r²SCAN gives B24Ba70K3O72P23 (space group P-3) a magnetic moment of 0.00 μB/formula unit. r2SCAN+rVV10 gives C6H4CuN2O10 (space group C2/c) a magnetic moment of 1.00 μB per formula unit. vdW-DF3-opt2 predicts that 3R-tantalum disulfide (space group R3m) has a total magnetic moment of 0.00 μB/formula unit. r²SCAN gives Ge2NiTi2 (space group P21/m) (remark: the magnetic order is undecided) a net moment of 0.1 μB per formula unit. LDA (VWN) gives FeIr2Zn (space group P4/mmm) (remark: not the ground state) a magnetic moment of 1.29 μB/formula unit. r²SCAN predicts that Mo3Nb3SiSn (space group R3) has a total spin moment per formula unit of 0.00 μB. r2SCANh predicts that Li6ScZr2N5 (space group Cm) has a net moment of 0.00 μB/formula unit. r²SCAN predicts that CoLu2MgO6 (space group R-3) (remark: another spin order may be lower) has a total spin moment per formula unit of 1.0 μB. r2SCAN+U predicts that O5PVZn (space group C2/c) has a total magnetic moment of 0.00 μB/formula unit. r²SCAN predicts that Pt5Si2 (space group I4/mmm) has a magnetic moment of 0.00 μB/formula unit. r²SCAN gives ThFe3Co2 (space group P6/mmm) a net magnetic moment per formula unit of 10.11 μB. SCAN gives FeTe (iron telluride) (space group P63/mmc) (remark: other calculations of this phase find no net moment) a total magnetic moment of 2.70 μB/formula unit. r²SCAN predicts that Bi2LaO6Sb (space group P2/c) has a net moment per formula unit of 0.00 μB. r2SCAN+rVV10 predicts that Bi2LiNaSe4 (space group P2/m) has a net magnetic moment per formula unit of 0.00 μB. r2SCAN+rVV10 predicts that AsNd4Te3 (space group C2/m) (remark: 4f moments left out) has a total magnetic moment of 0.00 μB per formula unit. HSE06 gives LaO6PbSb (space group P312) a total spin moment of 0.00 μB per formula unit.